| Formula | Symmetry | Theory | Result |
|---|---|---|---|
| CsPb2BiBr8 | P2/m, no. 10 | r2SCAN+rVV10 | nearest neighbours (Bi–Br) 2.86 Å; nearest neighbours (Pb–Br) 2.96 Å; nearest neighbours (Cs–Br) 3.44 Å |
| CsCr5S8 | C2/m, no. 12 | DFT (r2SCAN) | nearest neighbours (Cr–S) 2.36 Å; nearest neighbours (Cs–S) 3.49 Å |
| NiMn3Cm4O12 | P-1, no. 2 | r2SCAN+U | nearest neighbours (Mn–O) 1.90 Å; nearest neighbours (Ni–O) 2.03 Å; nearest neighbours (Cm–O) 2.32 Å |
| Sc3AlN | Pm-3m | DFT (r2SCAN) | nearest neighbours (Sc–N) 2.20 Å; nearest neighbours (Sc–Al) 3.11 Å |
| Ni2AuGe4 | R-3m, no. 166 | DFT (r2SCAN) | nearest neighbours (Ni–Ge) 2.39 Å; nearest neighbours (Ni–Au) 2.59 Å |
| La3Al2 | P4/mbm | DFT (r2SCAN) | nearest neighbours (Al–Al) 2.63 Å; nearest neighbours (La–Al) 3.27 Å |
| ScRhCu2 | P4/mmm | DFT (r2SCAN) | nearest neighbours (Cu–Cu) 2.63 Å; nearest neighbours (Sc–Rh) 2.63 Å |
| GdCu2O4 | C2/c, no. 15 | DFT (r2SCAN) | nearest neighbours (Cu–O) 1.84 Å; nearest neighbours (Gd–O) 2.40 Å |
| La2MnScSe6 | P21/c | r2SCAN+rVV10 | nearest neighbours (Mn–Se) 2.49 Å; nearest neighbours (Sc–Se) 2.63 Å; nearest neighbours (La–Se) 3.00 Å |
| BaAuGa11 | C2/m, no. 12 | DFT (r2SCAN) | nearest neighbours (Au–Ga) 2.65 Å; nearest neighbours (Ga–Ga) 2.65 Å; nearest neighbours (Ba–Ga) 3.42 Å |
| K3MgV2F9 | P-3m1, no. 164 | r2SCAN+U | nearest neighbours (Mg–F) 1.98 Å; nearest neighbours (V–F) 2.07 Å; nearest neighbours (K–F) 2.88 Å |
| Bi3GaSb2O11 | Pc, no. 7 | DFT (r2SCAN) | nearest neighbours (Ga–O) 1.94 Å; nearest neighbours (Sb–O) 1.97 Å; nearest neighbours (Bi–O) 2.15 Å |
| Cs2HgFeBr6 | I4/mmm, no. 139 | r2SCAN+U+rVV10 | nearest neighbours (Fe–Br) 2.52 Å; nearest neighbours (Hg–Br) 2.52 Å; nearest neighbours (Cs–Br) 3.91 Å |
| K2MnU2S6 | C2/m, no. 12 | r2SCAN+rVV10 | nearest neighbours (Mn–S) 2.60 Å; nearest neighbours (U–S) 2.70 Å; nearest neighbours (K–S) 3.16 Å |
| Rb4Ac3PuS8 | R-3m | r2SCAN+rVV10 | nearest neighbours (Pu–S) 2.87 Å; nearest neighbours (Ac–S) 2.99 Å; nearest neighbours (Rb–S) 3.36 Å |
| Sr2Pd2Au | Immm, no. 71 | DFT (r2SCAN) | nearest neighbours (Pd–Pd) 2.75 Å; nearest neighbours (Pd–Au) 2.78 Å; nearest neighbours (Sr–Pd) 3.08 Å |